First-principles data

formula	symmetry	theory	result
strontium pyroborate (Sr2B2O5)	P-1, #2	r²SCAN	bulk modulus K 72 GPa
La2AgAl4Ge3	P-4m2	r²SCAN	bare plasma frequency ω_pl 3.87 eV; root-mean-square Fermi velocity 5.53 ×10⁵ m/s; resistivity–mean free path product (ρλ) 19.8 ×10⁻¹⁶ Ω m²; lowest free-carrier plasma energy 3.62 eV; Drude plasma energy (maximum over directions) 4.33 eV; ρλ along the most favorable axis 16.3 ×10⁻¹⁶ Ω m²